Calculated properties

formula & space group & case & method & remark & result \\
\hline
Mg4MnTe4S & I-4 & - & r2SCAN+rVV10 & - & unsigned on-site spin magnetic moment (Mn, w/ SOC) 4.39 μB \\
SrIrGeSi$_2$ & #107 & - & DFT (r2SCAN) & - & average Bader volume of Sr 17.1 Å³; average Bader volume of Ir 26.1 Å³; average Bader volume of Ge 20.4 Å³; average Bader volume of Si 15.3 Å³ \\
MnFe$_3$ & #123 & - & DFT (r2SCAN) & doubtful: it includes the strain energy of another functional's geometry & energy per atom referenced to the P2/m structure -23.25 meV per atom \\
SbKrF$_7$ & #14 & - & r2SCAN+rVV10 & - & mean net atomic charge of Sb from Bader analysis 3.39 e; mean net atomic charge of Kr from Bader analysis 1.06 e; mean net atomic charge of F from Bader analysis -0.64 e \\
Sr$_7$Zr(BO$_3$)$_6$(10$\bar{1}$1) slab & #148 & Sr termination above O, from the bulk band edges & hybrid DFT (HSE06) & - & E$_{vac}$ − E$_{VBM}$ 5.74 eV \\
C$_{38}$H$_{32}$Cl$_4$Si$_2$ & #2 & - & r2SCAN+rVV10 shifted to the HSE06 gap & - & static refractive index n(0) 1.78; ε$_{inf}$ 3.16; real refractive index (589 nm) 1.82; Δn(λ → ∞) 0.310; birefringence value (Δn) at λ = 589 nm 0.343; Abbe number (ν$_d$) 23 \\
Cu8Ge & I4/mmm & - & DFT (r2SCAN) & metallic, and in good metals electrons carry most of the heat & bulk/shear modulus ratio 3.27; v$_l$ 4.92 km s⁻¹; speed of sound (transverse waves) 2.29 km s⁻¹; average elastic wave velocity v$_m$ 2.58 km s⁻¹; Debye temperature (Θ$_D$) 337 K; theoretical minimum κ$_L$ 1.0 W/(m K) \\
CsGdFeO$_3$ & #11 & - & r2SCAN+U & - & mean net atomic charge of Cs from Bader analysis 0.84 e; mean net atomic charge of Gd from Bader analysis 2.06 e; mean net atomic charge of Fe from Bader analysis 1.27 e; mean net atomic charge of O from Bader analysis -1.39 e \\
KBaPS$_4$ & #62 & - & r2SCAN+rVV10 & - & C$_{44}$ 15.1 GPa; C$_{55}$ 11.4 GPa; C$_{66}$ 6.6 GPa \\
LiC$_2$HO$_2$ & #2 & -1.5% uniaxial strain along [100] & hybrid DFT (HSE06) & - & computed min. direct gap 4.638 eV \\
ZrMn$_6$GaSn$_5$(10$\bar{1}$0) slab & #187 & ZrMn$_2$Sn$_2$ termination above GaSn and, on the other side, 2 Sn termination above 4 Mn & DFT (r2SCAN) & - & average surface formation energy 1.04 J/m²; average isotropic surface stress (positive = tensile) 1.3 N/m \\
SrCaHf2O6 & P4/mmm & on the lattice of SrPbHf2O6 & MS2 & - & computed min. direct gap 4.334 eV \\